Q: What does G₀W₀@r2SCAN, with spin-orbit coupling where it matters, averaged at 300 K, over all directions give for HfO2 [Pmn21]?
A: The mean hole mass by G0W0 is 2.87 mₑ.

Task: estimate the G₀W₀@r2SCAN, with spin-orbit coupling where it matters, averaged at 300 K, over all directions result for tetragonal cadmium diphosphide (CdP<sub>2</sub>) [I4<sub>1</sub>22].
Answer: mean hole mass by G0W0 0.57 mₑ